r²SCAN predicts that VCo2Zn (space group P4/mmm) has an atomic volume of 11.5 A^3/atom.

vdW-DF2 predicts that AuScSe2 (space group R-3m) has an atomic volume of 28.9 A^3/atom.